DFT (PBEsol) run on GeHf3O8 (P2/m) (remark: doubtful: two programs disagree under PBEsol) finished: direction-averaged CLTE at 300 K = 2.952 ppm/K, Gruneisen gamma at 300 K = 0.736